Formula  Space group  Functional  Remark  Pugh's ratio B/G  Longitudinal wave speed cL [km/s]  Shear-wave speed cs [km/s]  Average acoustic velocity [km/s]  Debye temperature [K]  Minimum lattice thermal conductivity κ_min [W m-1 K-1]
orthorhombic VCaNaO4  Cmcm  r2SCAN  -  2.12  6.53  3.51  3.92  486  1.3
CaMn2ZrO6  R3  r²SCAN+U  -  2.18  6.95  3.71  4.14  545  1.6
tetragonal Zn5ScY4  P4/mmm  r2SCAN  metallic, and in good metals electrons carry most of the heat  1.71  4.69  2.69  2.99  318  0.72
monoclinic Fe2Sc2CP2  C2/m  r2SCAN  metallic, and in good metals electrons carry most of the heat  1.47  6.65  3.98  4.40  556  1.5
Au2Al2Se3S  C2  r2SCAN  -  2.12  2.91  1.57  1.75  182  0.41
orthorhombic ZnIrSc3  Cmcm  r2SCAN  metallic, and in good metals electrons carry most of the heat  1.95  4.82  2.66  2.96  329  0.79
monoclinic V7Ba8O22  C2/m  r²SCAN+U  -  2.15  5.36  2.87  3.21  387  1.0
Sr6IrN  C2/m  r²SCAN+rVV10  metallic, and in good metals electrons carry most of the heat  1.64  3.06  1.77  1.97  175  0.33
tetragonal Sc6C2Bi3  I4/mmm  r2SCAN  metallic, and in good metals electrons carry most of the heat  1.71  4.61  2.64  2.94  313  0.71
SrIn2(P2O7)2  C2/c  r2SCAN  -  2.05  5.91  3.22  3.59  453  1.2
orthorhombic Ta2Sr2O7  Cmc2_1  r2SCAN  -  1.67  5.67  3.27  3.63  449  1.2
monoclinic ZnAgBaF7  P2_1/c  r2SCAN  -  2.44  4.15  2.14  2.39  297  0.81
Ba2Zn4GaAl3  P-4m2  r2SCAN  metallic, and in good metals electrons carry most of the heat  1.64  4.29  2.49  2.76  291  0.65
tetragonal CdCeAsO  P4/nmm  r2SCAN  -  1.89  4.04  2.25  2.51  274  0.64
tetragonal Zn3Sc2La  P4/mmm  r2SCAN  metallic, and in good metals electrons carry most of the heat  2.08  4.42  2.39  2.67  289  0.68
cubic GaCoMo  F-43m  r2SCAN  -  2.06  6.22  3.38  3.77  460  1.2